{"formula": "MgAsP", "sg": "Pna21", "xc": "DFT (PBEsol)", "volume of the conventional unit cell [Å³]": 299.6, "number of atoms in the cell": 12}
{"formula": "CuAu-ordered GaAlAs2", "sg": "P-4m2", "xc": "HSE06+D3", "volume of the conventional unit cell [Å³]": 88.36, "number of formula units Z": 1}
{"formula": "Bi6S2Te7", "sg": "C2/m", "xc": "r²SCAN+D3(BJ)", "volume of the conventional unit cell (30 atoms) [Å³]": 997.0}
{"formula": "RuLaSrBaO6", "sg": "R3", "xc": "DFT (PBEsol)", "volume of the conventional unit cell (hexagonal axes) [Å³]": 450.1, "number of formula units Z": 3}
{"formula": "MgBeZnTe3", "sg": "Imm2", "xc": "MACE-MPA-0 (machine-learned potential)", "volume of the conventional unit cell [Å³]": 346.0, "number of formula units Z": 2, "volume per atom [Å³]": 28.83}
{"formula": "AlGaPd2Mg4", "sg": "P-6", "xc": "DFT (PBEsol)", "volume of the conventional unit cell [Å³]": 425.8, "number of formula units Z": 3}
{"formula": "WMo2", "sg": "Fmmm", "xc": "AM05", "volume of the conventional unit cell (Z = 4) [Å³]": 185.9}
{"formula": "Zn2Ni3Mn", "sg": "P4/mmm", "xc": "DFT (r2SCAN)", "volume of the conventional unit cell (Z = 1) [Å³]": 71.04, "volume per atom [Å³]": 11.84}
{"formula": "Mo6PbS8 Chevrel phase", "xc": "DFT (PBE)", "volume of the conventional unit cell (hexagonal axes) [Å³]": 865.4, "number of atoms in the cell": 45, "volume per atom [Å³]": 19.23}
{"formula": "NiYSi", "sg": "Pnma", "xc": "DFT (PBE)", "volume of the conventional unit cell (Z = 4) [Å³]": 205.8}
{"formula": "BiY3O4Se2", "sg": "Amm2", "xc": "MACE-MPA-0 (machine-learned potential)", "volume of the conventional unit cell (20 atoms) [Å³]": 365.1}
{"formula": "SnPtZr", "sg": "F-43m", "xc": "optB86b-vdW", "volume of the conventional unit cell (12 atoms) [Å³]": 258.6}
{"formula": "CdRh3Lu2", "sg": "P4/mmm", "xc": "DFT (r2SCAN)", "volume of the conventional unit cell (Z = 1) [Å³]": 106.1}
{"formula": "SiS2", "sg": "P42/nmc", "xc": "PET-OMat-S+D3(BJ) (machine-learned potential)", "volume of the conventional unit cell [Å³]": 122.2, "number of atoms in the cell": 6}
{"formula": "TaTi2Ge2", "sg": "P4/mbm", "xc": "BEEF-vdW", "volume of the conventional unit cell [Å³]": 162.4, "number of formula units Z": 2, "volume per atom [Å³]": 16.24}
{"formula": "Cs2CuVCl6", "sg": "P-3m1", "xc": "r²SCAN+U+rVV10", "volume of the conventional unit cell [Å³]": 260.2, "number of formula units Z": 1}
{"formula": "SnGe4Te5", "sg": "Cm", "xc": "CHGNet 0.3.0 (machine-learned potential)", "remark": "doubtful", "volume of the conventional unit cell [Å³]": 564.7, "number of atoms in the cell": 20}
{"formula": "Zn2Au", "sg": "Fm-3m", "xc": "WC", "volume of the conventional unit cell [Å³]": 216.6, "number of formula units Z": 4}
{"formula": "InGa3O6", "sg": "Cm", "xc": "DFT (PBEsol)", "volume of the conventional unit cell (20 atoms) [Å³]": 229.1}
{"formula": "Ba5SrO2S4", "sg": "C2/m", "xc": "SevenNet-0 (machine-learned potential)", "volume of the conventional unit cell [Å³]": 683.0, "number of formula units Z": 2}
{"formula": "Fe4NiIr", "sg": "P21/m", "xc": "DFT (r2SCAN)", "volume of the conventional unit cell (Z = 2) [Å³]": 146.4}
{"formula": "PdCuBa2O4", "sg": "P21/m", "xc": "DFT (r2SCAN)", "volume of the conventional unit cell [Å³]": 270.7, "number of formula units Z": 2}
{"formula": "russellite WBi2O6", "xc": "HSE06+D3", "volume of the conventional unit cell (Z = 4) [Å³]": 477.4}
{"formula": "B32 ZnLi", "xc": "DFT-LDA", "volume of the conventional unit cell (16 atoms) [Å³]": 207.6}
{"formula": "SrMg2N2", "sg": "P-3m1", "xc": "r²SCANh", "volume of the conventional unit cell (5 atoms) [Å³]": 71.20}
{"formula": "TaP", "sg": "R3m", "xc": "AM05", "volume of the conventional unit cell (hexagonal axes) [Å³]": 186.4, "number of atoms in the cell": 12}
{"formula": "Rh5CaAs2", "sg": "Immm", "xc": "DFT (r2SCAN)", "volume of the conventional unit cell [Å³]": 261.3, "number of formula units Z": 2}
{"formula": "Cu3Ag2Pt", "sg": "R3m", "xc": "PET-OMat-S (machine-learned potential)", "volume of the conventional unit cell (hexagonal axes) [Å³]": 262.2, "number of formula units Z": 3}
{"formula": "2H-WSe2", "sg": "P63/mmc", "xc": "PBE+D3(BJ)", "volume of the conventional unit cell [Å³]": 119.1, "number of atoms in the cell": 6}
{"formula": "Hf2TaPtS8", "sg": "P3m1", "xc": "r²SCAN+rVV10", "volume of the conventional unit cell [Å³]": 249.4, "number of formula units Z": 1}
{"formula": "In3ZnSr", "sg": "Fmm2", "xc": "DFT (PBEsol)", "volume of the conventional unit cell [Å³]": 504.7, "number of formula units Z": 4}
{"formula": "Zr5S2", "sg": "C2/c", "xc": "DFT (r2SCAN)", "volume of the conventional unit cell (Z = 4) [Å³]": 549.9}